Calculated properties

cubic CuCo4InSe8 (F-43m, No. 216) was studied in r2SCAN meta-GGA, where its volume of the conventional unit cell (Z = 4) equals 1066 Å³.
cubic In3Br4 (Pm-3m, No. 221) was studied in r²SCAN+rVV10, where its volume of the conventional unit cell equals 234.2 Å³ and its number of formula units Z equals 1.
orthorhombic ordered Cd0.5Zn0.5Se0.5S0.5 (I2_12_12_1, No. 24) was studied in DFT (PBEsol), where its volume of the conventional unit cell equals 375.5 Å³ and its number of atoms in the cell equals 16.
Within SevenNet-l3i5 (machine-learned potential), tetragonal Nb5In2Sn (I4/mmm, No. 139) is found to have a volume of the conventional unit cell of 305.9 Å³, a number of formula units Z of 2 and a volume per atom of 19.12 Å³.
Within HSE06 hybrid DFT, tetragonal PbCu2O2 (I4_1/amd, No. 141) is found to have a volume of the conventional unit cell (Z = 4) of 303.4 Å³.
Within r2SCAN meta-GGA, tetragonal BaSrCa2Sb2O (I4mm, No. 107) is found to have a volume of the conventional unit cell (Z = 2) of 409.5 Å³.
Within mBEEF, monoclinic Cs2GeBr3Cl2I (Cm, No. 8) is found to have a volume of the conventional unit cell (18 atoms) of 681.7 Å³ and a volume per atom of 37.87 Å³.
Within r2SCAN meta-GGA, tetragonal Ag5In (P4/mmm, No. 123) is found to have a volume of the conventional unit cell of 109.5 Å³ and a number of formula units Z of 1.